Computed values

Compound	Symmetry	Theory	Unit cell volume [Å³]	Number of atoms in the cell
TiSn₂O₄	P4₂/mbc	DFT (PBEsol)	425.1	28